Mn1 Rh5 Sc4 (#123) was studied in DFT-r2SCAN, where its elastic constant C11 equals 255 GPa, its elastic constant C12 equals 105 GPa, its elastic constant C13 equals 101 GPa, its elastic constant C33 equals 260 GPa, its elastic constant C44 equals 63.3 GPa and its elastic constant C66 equals 67.0 GPa.
Within r²SCAN+rVV10, C10H12N6O (#15) is found to have an electron density-of-states effective mass of 9.0 m_0, an electron effective density of states (Nc) at 300 K of 6.7e+20 cm⁻³, an energy separation between the two lowest conduction bands of 0.33 eV, a hole effective mass of 5.8 m_0, a m*_DOS,h of 7.1 m_0 and a valence-band effective DOS at 300 K of 4.7e+20 cm⁻³.
A Ba dopant on a Rb site in Ag4 Rb2 S3 (#12) (4i Wyckoff site with reduced coordinates (0.31, 0, 0.16)) was studied in r²SCAN with HSE06 band edges, where its trap level Et − Ev (+1/0) equals 0.92 eV and its trap depth Ec − Et (+1/0) equals 0.02 eV.
Cl6 In3 K1 (#14) was studied in r²SCAN+rVV10, where its minimum In–Cl interatomic distance equals 2.51 angstrom and its minimum K–Cl interatomic distance equals 3.05 angstrom.
Within r²SCAN+U+rVV10, C4H6CoO6 (#14) is found to have a θCW of -26 K.
P2 Se6 Sn2 (#7) was studied in r²SCAN+rVV10, where its band gap pressure coefficient equals -154 meV/GPa, its calculated bandgap volume deformation potential αV equals 3.22 eV, its calculated dE_g^dir/d ln V equals 2.87 eV and its bulk modulus under hydrostatic loading equals 20.9 GPa.
A (111) slab of half-Heusler NbRuSb (#216) (top layer Nb, then Ru, from the bulk band edges) was studied in DFT-r2SCAN, where its surface ionisation energy equals 3.67 eV.
Within DFT-r2SCAN, Gd2 Pt1 Ru3 (#166) (remark: doubtful) is found to have an average DOS within approximately ±0.2 eV of the Fermi level of 0.777 states/eV per atom, a DOS spin polarization near EF of -8.68 %, a modulus of rigidity (Hill average) of 45.74 GPa, a VRH-averaged elastic modulus E of 125.3 GPa, a C11 of 227.9 GPa and a C12 of 167.9 GPa.